## Ge4As2Te7(0001)/hexagonal MoTe2(0001) interface
r2SCAN+rVV10 with HSE06 band edges results
valence offset (film less substrate): 0.751 eV

## ZrCuSi (Pnma)
vdW-DF-cx results
remark: doubtful: it includes the strain energy of another functional's geometry
formation energy: -0.7 eV per atom